With PET-OMat-S (machine-learned potential), we obtain for tetragonal YRhBC [P4/nmm, No. 129] a shear modulus (Hill average) of 61.95 GPa, a Young's modulus (Hill average) of 165.1 GPa, an elastic constant C11 of 232.4 GPa, an elastic constant C12 of 126.7 GPa, an elastic constant C13 of 118.0 GPa and an elastic constant C33 of 292.0 GPa.

With MACE-MPA-0 (machine-learned potential), we obtain for monoclinic In3Ga2N2As3 [Cm, No. 8] a shear modulus (Hill average) of 27.24 GPa, a Young's modulus (Hill average) of 71.80 GPa, a Poisson's ratio (Hill average) of 0.318, a Vickers hardness (empirical estimate) of 4.113 GPa, a longitudinal speed of sound in a polycrystal of 4.174 km/s and a transverse speed of sound in a polycrystal of 2.157 km/s.

Calculations on hexagonal ordered Cs2Rb0.5K0.5As [P-62m, No. 189] with PET-OMat-S (machine-learned potential) yield a shear modulus (Hill average) of 2.41 GPa, a Young's modulus (Hill average) of 6.66 GPa, an elastic constant C11 of 12.93 GPa, an elastic constant C12 of 11.28 GPa, an elastic constant C13 of 5.10 GPa and an elastic constant C33 of 17.40 GPa.

With PET-OMAD-S (machine-learned potential), we obtain for trigonal ordered Cs0.5Rb1.5KAs [P3m1, No. 156] a shear modulus (Hill average) of 6.99 GPa, a Young's modulus (Hill average) of 17.71 GPa, an elastic constant C11 of 23.11 GPa, an elastic constant C12 of 9.27 GPa, an elastic constant C13 of 6.22 GPa and an elastic constant C33 of 24.65 GPa.

With PET-OMat-S (machine-learned potential), we obtain for La5InSe4 [I4/m] a shear modulus (Hill average) of 26.71 GPa, a Young's modulus (Hill average) of 69.13 GPa, an elastic constant C11 of 121.1 GPa, an elastic constant C12 of 32.13 GPa, an elastic constant C13 of 15.53 GPa and an elastic constant C33 of 135.3 GPa.

Calculations on K2CdZnF6 [Fm-3m] (on the lattice of Rb2CdZnF6) with optB88-vdW (remark: doubtful: the differences between the cells may be largely numerical noise or rounding) yield a shear modulus (Hill average) of 30.23 GPa, a Young's modulus (Hill average) of 78.52 GPa, an elastic constant C11 of 119.9 GPa, an elastic constant C12 of 37.66 GPa and an elastic constant C44 of 24.57 GPa.

With DFT-LDA, we obtain for tetragonal YCuOSe [P4/nmm, No. 129] a shear modulus (Hill average) of 43.72 GPa, a Young's modulus (Hill average) of 114.5 GPa, an elastic constant C11 of 205.2 GPa, an elastic constant C12 of 62.15 GPa and an elastic constant C13 of 68.48 GPa.

Calculations on tetragonal Sc2Ni11AuIn2 [I4/mmm, No. 139] with PET-OMat-S (machine-learned potential) yield a shear modulus (Hill average) of 60.67 GPa, a Young's modulus (Hill average) of 160.2 GPa, an elastic constant C11 of 236.4 GPa, an elastic constant C12 of 81.67 GPa, an elastic constant C13 of 128.8 GPa and an elastic constant C33 of 187.7 GPa.

Calculations on monoclinic KTlS [P2_1/m, No. 11] with PET-OMat-S+D3(BJ) (machine-learned potential) yield a shear modulus (Hill average) of 9.49 GPa, a Young's modulus (Hill average) of 24.41 GPa, a Poisson's ratio (Hill average) of 0.285, a longitudinal speed of sound in a polycrystal of 2.532 km/s, a transverse speed of sound in a polycrystal of 1.387 km/s and an elastic Debye temperature of 146.7 K.

Calculations on trigonal SrCd2P2 [P-3m1, No. 164] with MACE-MPA-0 (machine-learned potential) yield a shear modulus (Hill average) of 29.30 GPa, a Young's modulus (Hill average) of 74.99 GPa, an elastic constant C11 of 104.8 GPa, an elastic constant C12 of 42.84 GPa, an elastic constant C13 of 33.58 GPa and an elastic constant C33 of 85.41 GPa.

Calculations on orthorhombic Ba2SnAs2 [Immm, No. 71] with MACE-MPA-0 (machine-learned potential) yield a shear modulus (Hill average) of 19.63 GPa, a Young's modulus (Hill average) of 50.28 GPa, a Poisson's ratio (Hill average) of 0.281, a longitudinal speed of sound in a polycrystal of 3.352 km/s, a transverse speed of sound in a polycrystal of 1.850 km/s and an elastic Debye temperature of 194.4 K.

Calculations on orthorhombic CsCuClBr [Cmcm, No. 63] with DFT (PBEsol) yield a shear modulus (Hill average) of 9.45 GPa, a Young's modulus (Hill average) of 24.88 GPa, a Poisson's ratio (Hill average) of 0.316, a longitudinal speed of sound in a polycrystal of 2.807 km/s, a transverse speed of sound in a polycrystal of 1.456 km/s and an elastic Debye temperature of 157.9 K.

With PET-OMat-S (machine-learned potential), we obtain for orthorhombic RuSiTe4 [Pca2_1, No. 29] ((2+2) SL) a shear modulus (Hill average) of 31.52 GPa, a Young's modulus (Hill average) of 81.26 GPa, a Poisson's ratio (Hill average) of 0.289, a longitudinal speed of sound in a polycrystal of 3.843 km/s, a transverse speed of sound in a polycrystal of 2.093 km/s and an elastic Debye temperature of 239.0 K.

With PET-MAD-S 1.6 (machine-learned potential), we obtain for rhombohedral Lu2InSe [R-3m, No. 166] a shear modulus (Hill average) of 27.61 GPa, a Young's modulus (Hill average) of 72.41 GPa, an elastic constant C11 of 103.7 GPa, an elastic constant C12 of 42.81 GPa, an elastic constant C13 of 46.42 GPa and an elastic constant C33 of 96.05 GPa.

Calculations on Hf2WSe4Te2 [P3m1] with rVV10 yield a shear modulus (Hill average) of 22.55 GPa, a Young's modulus (Hill average) of 55.60 GPa, an elastic constant C11 of 92.87 GPa, an elastic constant C12 of 18.04 GPa, an elastic constant C13 of 15.25 GPa and an elastic constant C33 of 46.25 GPa.

With r2SCAN meta-GGA, we obtain for monoclinic Sn3S2Se [C2/c, No. 15] a shear modulus (Hill average) of 28.68 GPa, a Young's modulus (Hill average) of 72.57 GPa, a Poisson's ratio (Hill average) of 0.265, a longitudinal speed of sound in a polycrystal of 4.065 km/s, a transverse speed of sound in a polycrystal of 2.297 km/s and an elastic Debye temperature of 258.7 K.

With rigid-ion Morse (force field), we obtain for ZnSiO3 [R-3c] a shear modulus (Hill average) of 102.2 GPa, a Young's modulus (Hill average) of 270.1 GPa, an elastic constant C11 of 451.9 GPa, an elastic constant C12 of 264.7 GPa, an elastic constant C13 of 102.9 GPa and an elastic constant C33 of 442.7 GPa.

Calculations on Nb2Mn [I4/mmm] with PET-OMat-S (machine-learned potential) yield a shear modulus (Hill average) of 62.17 GPa, a Young's modulus (Hill average) of 167.6 GPa, an elastic constant C11 of 296.5 GPa, an elastic constant C12 of 114.3 GPa, an elastic constant C13 of 140.8 GPa and an elastic constant C33 of 264.3 GPa.

Calculations on tetragonal Cu2TlGaSe4 [I-4, No. 82] with r2SCAN meta-GGA yield a shear modulus (Hill average) of 24.59 GPa, a Young's modulus (Hill average) of 65.08 GPa, a highest zone-centre vibration of the computed cell of 228.0 cm⁻¹, an energy of mixing from CuGaSe2 and CuTlSe2 in the I-42d structure of 8.961 meV/atom, a Poisson's ratio (Hill average) of 0.324 and a longitudinal speed of sound in a polycrystal of 3.876 km/s.

Calculations on monoclinic Cd5ZnS4Se2 [Cm, No. 8] with PET-OMat-S (machine-learned potential) yield a shear modulus (Hill average) of 17.88 GPa, a Young's modulus (Hill average) of 48.08 GPa, a Poisson's ratio (Hill average) of 0.344, a longitudinal speed of sound in a polycrystal of 3.956 km/s, a transverse speed of sound in a polycrystal of 1.927 km/s and an elastic Debye temperature of 216.9 K.

Calculations on orthorhombic Ba4TeSeH4 [Cmmm, No. 65] with DFT (PBEsol) yield a shear modulus (Hill average) of 17.35 GPa, a Young's modulus (Hill average) of 44.74 GPa, a highest zone-centre vibration of the computed cell of 869.3 cm⁻¹, an energy of mixing from Ba2TeH2 and Ba2SeH2 in the I4/mmm structure of 10.98 meV/atom, a Poisson's ratio (Hill average) of 0.289 and a longitudinal speed of sound in a polycrystal of 3.370 km/s.

With SevenNet-0 (machine-learned potential), we obtain for tetragonal Ba3Sc2Cu2O5Se2 [I4/mmm, No. 139] (remark: doubtful: the cell is unstable against strain in DFT) a shear modulus (Hill average) of 33.81 GPa, a Young's modulus (Hill average) of 87.78 GPa, an elastic constant C11 of 134.5 GPa, an elastic constant C12 of 81.89 GPa, an elastic constant C13 of 49.25 GPa and an elastic constant C33 of 74.04 GPa.

Calculations on cubic Fe2Pd [Fd-3m, No. 227] with HSE06 hybrid DFT (remark: doubtful) yield a shear modulus (Hill average) of 73.95 GPa, a Young's modulus (Hill average) of 190.6 GPa, an elastic constant C11 of 214.2 GPa, an elastic constant C12 of 118.5 GPa, an elastic constant C44 of 99.05 GPa and a Poisson's ratio (Hill average) of 0.289.

Calculations on orthorhombic Sr2CdAsSb [Cmc2_1, No. 36] with PET-OMat-S (machine-learned potential) yield a shear modulus (Hill average) of 21.47 GPa, a Young's modulus (Hill average) of 53.58 GPa, a Poisson's ratio (Hill average) of 0.248, a longitudinal speed of sound in a polycrystal of 3.575 km/s, a transverse speed of sound in a polycrystal of 2.070 km/s and an elastic Debye temperature of 215.2 K.

Calculations on tetragonal PdPtS2 [I4_122, No. 98] with r2SCAN meta-GGA yield a shear modulus (Hill average) of 28.32 GPa, a Young's modulus (Hill average) of 79.08 GPa, a highest zone-centre vibration of the computed cell of 446.7 cm⁻¹, an energy of mixing from PtS and PdS in the P42/mmc structure of -1.628 meV/atom and a Poisson's ratio (Hill average) of 0.396.

With PET-OMat-S (machine-learned potential), we obtain for NiCo2Cd3 [P4/mmm] a shear modulus (Hill average) of 25.74 GPa, a Young's modulus (Hill average) of 71.43 GPa, an elastic constant C11 of 109.0 GPa, an elastic constant C12 of 107.1 GPa, an elastic constant C13 of 102.0 GPa and an elastic constant C33 of 111.0 GPa.

With DFT (PBEsol), we obtain for CuGaBr4 [I-4] a shear modulus (Hill average) of 6.62 GPa, a Young's modulus (Hill average) of 15.77 GPa, an elastic constant C11 of 13.57 GPa and an elastic constant C12 of 1.47 GPa.

Calculations on triclinic SnHgZn2Te2Se2 [P1, No. 1] with MACE-MPA-0 (machine-learned potential) yield a shear modulus (Hill average) of 7.63 GPa, a Young's modulus (Hill average) of 20.64 GPa, a Poisson's ratio (Hill average) of 0.353, a longitudinal speed of sound in a polycrystal of 2.402 km/s, a transverse speed of sound in a polycrystal of 1.145 km/s and an elastic Debye temperature of 122.3 K.

With SevenNet-0 (machine-learned potential), we obtain for tetragonal ScNb2Al4 [I4/mmm, No. 139] a shear modulus (Hill average) of 26.71 GPa, a Young's modulus (Hill average) of 74.24 GPa, an elastic constant C11 of 160.4 GPa, an elastic constant C12 of 101.2 GPa, an elastic constant C13 of 86.89 GPa and an elastic constant C33 of 142.4 GPa.

With MACE-MPA-0 (machine-learned potential), we obtain for Y2InCu3O6 [C2/m] a shear modulus (Hill average) of 33.50 GPa, a Young's modulus (Hill average) of 91.37 GPa, a highest zone-centre vibration of the computed cell of 625.5 cm⁻¹, an energy of mixing from YCuO2 and InCuO2 in the R-3m structure of 33.46 meV/atom, a Poisson's ratio (Hill average) of 0.364 and a longitudinal speed of sound in a polycrystal of 5.496 km/s.

With PET-OMat-S (machine-learned potential), we obtain for NbPd6Cu [Cmmm] (Cmmm order) a shear modulus (Hill average) of 62.68 GPa, a Young's modulus (Hill average) of 167.1 GPa, a highest zone-centre vibration of the computed cell of 218.7 cm⁻¹, an energy relative to the P4/mmm order of 28.92 meV/atom, a Poisson's ratio (Hill average) of 0.333 and a longitudinal speed of sound in a polycrystal of 4.797 km/s.

Calculations on triclinic BaCa8As2P4 [P1, No. 1] with MACE-MPA-0 (machine-learned potential) yield a shear modulus (Hill average) of 21.16 GPa, a Young's modulus (Hill average) of 54.05 GPa, a highest zone-centre vibration of the computed cell of 255.1 cm⁻¹, an energy of mixing from BaCa8As6 and BaCa8P6 in the R-3 structure of 4.227 meV/atom, a Poisson's ratio (Hill average) of 0.277 and a longitudinal speed of sound in a polycrystal of 4.934 km/s.